formula & symmetry & functional & result \\
\hline
La2Ni3PdGe4 & P-4m2 & r2SCAN meta-GGA & interband part of Im ε(ω) at a photon energy of 0.5 eV 72; interband part of Im ε(ω) at a photon energy of 0.75 eV 39; interband part of Im ε(ω) at a photon energy of 1 eV 27; interband part of Im ε(ω) at a photon energy of 1.25 eV 22; interband part of Im ε(ω) at a photon energy of 1.5 eV 15; interband part of Im ε(ω) at a photon energy of 2 eV 14 \\
Gd2B5 & P21/c & r2SCAN meta-GGA & interband part of Im ε(ω) at a photon energy of 0.5 eV 46; interband part of Im ε(ω) at a photon energy of 0.75 eV 37; interband part of Im ε(ω) at a photon energy of 1 eV 28; interband part of Im ε(ω) at a photon energy of 1.25 eV 21; interband part of Im ε(ω) at a photon energy of 1.5 eV 17; interband part of Im ε(ω) at a photon energy of 2 eV 15 \\
YScGa3 & Cmcm & r2SCAN meta-GGA & interband part of Im ε(ω) at a photon energy of 3 eV 11; interband part of Im ε(ω) at a photon energy of 5 eV 11 \\
NiPd2Sb6 & P-31m & r2SCAN meta-GGA & interband part of Im ε(ω) at a photon energy of 0.5 eV 89; interband part of Im ε(ω) at a photon energy of 0.75 eV 56; interband part of Im ε(ω) at a photon energy of 1 eV 49; interband part of Im ε(ω) at a photon energy of 1.25 eV 46; interband part of Im ε(ω) at a photon energy of 1.5 eV 42; interband part of Im ε(ω) at a photon energy of 2 eV 25 \\
ordered Mg0.4Zn0.6 & Fdd2 & r2SCAN meta-GGA & interband part of Im ε(ω) at a photon energy of 3 eV 6.9; interband part of Im ε(ω) at a photon energy of 5 eV 1.8 \\
Gd2AlGe2 & C2/c & r2SCAN meta-GGA & interband part of Im ε(ω) at a photon energy of 0.5 eV 36; interband part of Im ε(ω) at a photon energy of 0.75 eV 32; interband part of Im ε(ω) at a photon energy of 1 eV 29; interband part of Im ε(ω) at a photon energy of 1.25 eV 25; interband part of Im ε(ω) at a photon energy of 1.5 eV 22; interband part of Im ε(ω) at a photon energy of 2 eV 18 \\
Zr5RuRh4 & P4/mmm & r2SCAN meta-GGA & interband part of Im ε(ω) at a photon energy of 0.5 eV 62; interband part of Im ε(ω) at a photon energy of 0.75 eV 34; interband part of Im ε(ω) at a photon energy of 1 eV 23; interband part of Im ε(ω) at a photon energy of 1.25 eV 18; interband part of Im ε(ω) at a photon energy of 1.5 eV 13; interband part of Im ε(ω) at a photon energy of 2 eV 12 \\
Y6RhP2Se3 & C2/m & r2SCAN meta-GGA & interband part of Im ε(ω) at a photon energy of 0.5 eV 50; interband part of Im ε(ω) at a photon energy of 0.75 eV 24; interband part of Im ε(ω) at a photon energy of 1 eV 11; interband part of Im ε(ω) at a photon energy of 1.25 eV 6.5; interband part of Im ε(ω) at a photon energy of 1.5 eV 3.7; interband part of Im ε(ω) at a photon energy of 2 eV 5.8 \\